First-principles data

Within DFT-r2SCAN, AlAg3 [P63/mmc, #194] is found to have a compression modulus of 109 GPa. FeF2·2H2O [C2/m, #12] was studied in r2SCAN+U+rVV10, where its conduction-band effective mass along c equals 0.67 mₑ, its me* along b equals 0.69 mₑ and its effective electron mass along a* equals 0.76 mₑ. Sn2Pd2NbY [Pmn21, #31] was studied in r2SCAN + spin-orbit coupling (remark: The undoped crystal's own electrons and holes change the coefficient by 10 μV/K or more up to 10¹⁹ per cm³ at 600 K and up to 10²⁰ at 900 K, and the second set's often at heavier doping and lower temperature too. Those values, of which some even have their sign reversed, hang on the gap, and on giving electrons and holes the same relaxation time. HSE06 gives these bands a gap of 0.54 eV), where its σ/τ (undoped, 300 K) equals 0.00059 ×10¹⁸ per Ω m s, its σ/τ (undoped, 600 K) equals 0.11 ×10¹⁸ per Ω m s and its σ/τ (undoped, 900 K) equals 0.85 ×10¹⁸ per Ω m s. MoFeO4F [C2/c, #15] was studied in r2SCAN+U shifted to the HSE06 gap, where its long-wavelength index of refraction equals 1.99, its ion-clamped dielectric constant equals 3.97, its index of refraction at 589 nm equals 2.06, its Δn(λ → ∞) equals 0.114, its birefringence Δn at 589 nm equals 0.137 and its constringence equals 19. Sr2HoNbO6 [P21/c] was studied in DFT-r2SCAN, where its percent change in lattice parameter a per 1% change in volume equals 0.32, its Δb/b (%) per 1% ΔV/V equals 0.33 and its percent expansion of the c axis for 1% volume expansion equals 0.33. Within DFT-r2SCAN, Pt4RhNb [C2/m, #12] is found to have a ρλ figure of merit along the worst transport axis of 11.5 ×10⁻¹⁶ Ω m². BiAgTeSe [F-43m, #216] was studied in r2SCAN+rVV10, where its compression modulus equals 60 GPa. V2NiCoAs4 [P-3m1, #164] was studied in DFT-r2SCAN, where its mean density of states in a window of roughly ±0.2 eV centred on EF equals 0.605 states/eV per atom. Fe6TiGe6 [P6/mmm, #191] was studied in DFT-r2SCAN, where its average QTAIM atomic volume of Ti equals 11.1 Å³, its average QTAIM atomic volume of Fe equals 11.2 Å³ and its average QTAIM atomic volume of Ge equals 16.4 Å³. the scandium diboride (10-11) [P6/mmm]/calcium oxide (100) [Fm-3m] contact was studied in r2SCAN+rVV10 with HSE06 band edges (remark: this method failed a lab check: a barrier's change between two metals on one substrate), where its ΦBn equals 1.97 eV and its ΦBp equals 3.34 eV. LaNiRhSbP [P4/nmm] was studied in DFT-r2SCAN, where its interband imaginary permittivity ε″ at 0.5 eV equals 43, its interband imaginary permittivity ε″ at 0.75 eV equals 35, its interband imaginary permittivity ε″ at 1 eV equals 22, its interband imaginary permittivity ε″ at 1.25 eV equals 18, its interband imaginary permittivity ε″ at 1.5 eV equals 14 and its interband imaginary permittivity ε″ at 2 eV equals 11. GaZnAgS3 [Cm, #8] was studied in DFT-r2SCAN, where its electron Fröhlich parameter αe equals 0.451, its polaronic binding energy of a conduction electron equals 18 meV, its electron effective mass including polaronic renormalisation equals 0.21 mₑ, its Fröhlich polaron coupling constant for holes equals 1.30, its hole polaron stabilization energy equals 52 meV and its polaron-renormalized hole effective mass equals 1.6 mₑ. AlCd2AgS4 [I-42m, #121] was studied in DFT-r2SCAN, where its lattice thermal conductivity along the most conductive direction at 300 K (BTE, r2SCAN) equals 2.29 W/(m K). Within MACE-MPA-0 (machine-learned potential), BeCaTe2 [I-42d] is found to have a stiffness matrix element C11 of 92.21 GPa, a stiffness matrix element C12 of 37.08 GPa, a stiffness matrix element C13 of 29.23 GPa, a stiffness matrix element C33 of 26.66 GPa and a stiffness matrix element C44 of 15.15 GPa. Within r2SCAN+rVV10, Pb2Ag2Te2S [R-3m, #166] is found to have a density of 7.97 g/cc, an energy relative to the most stable decomposition products of 30 meV atom⁻¹ and a cohesive energy of 3.28 eV atom⁻¹. NbZrCo2F12 [R-3, #148] was studied in r2SCAN+U+rVV10, where its G-modulus equals 22 GPa and its E-modulus equals 51 GPa. Ge5Si5C2 [Cm] (+2.4% uniaxial strain along [010]) was studied in PET-OMat-S (machine-learned potential), where its cell volume per atom equals 18 Å^3/atom. CaCuNiTe3 [P1] was studied in DFT-r2SCAN, where its formation enthalpy equals -0.7 eV atom⁻¹. Within r2SCAN + spin-orbit coupling, electrons in LaYO2Se [P21/m] is found to have a (PF/τ)_max (300 K) of 7.7 ×10¹⁰ W/(m K² s), a (PF/τ)_max (600 K) of 22 ×10¹⁰ W/(m K² s) and a (PF/τ)_max (900 K) of 33 ×10¹⁰ W/(m K² s). Within DFT-PBEsol, titanium digermanide [I4/mmm, #139] (same cell size and shape as WGe2) is found to have a wavenumber of the lowest-lying optical phonon at the Brillouin zone centre (negative if imaginary) of 156.3 1/cm. Within r2SCAN + spin-orbit coupling, Pt2Pd5Fe4 [C2/m, #12] is found to have a spin part of the magnetisation of 1.14 T. Within r2SCAN+rVV10, La2CaSe4 [Fd-3m, #227] is found to have an electric field gradient Vzz at La of -2.26 ×10²¹ V/m², a quadrupole asymmetry parameter for lanthanum of 0.00, a La quadrupolar coupling constant CQ (absolute value) of 11.2 MHz, a position of the highest-frequency peak in the lanthanum NQR spectrum of 2.41 MHz, an electric field gradient Vzz at Ca of 0.00 ×10²¹ V/m² and an electric field gradient Vzz at Se of 1.45 ×10²¹ V/m². Within DFT-r2SCAN, SnAuCu [P42/mmc, #131] is found to have a cell volume per atom of 19 Å^3/atom. Within DFT-r2SCAN, ScFe3Ge2 [P63/mmc] is found to have a ρλ figure of merit along the worst transport axis of 13.6 ×10⁻¹⁶ Ω m² and a current spin polarization of 57 %.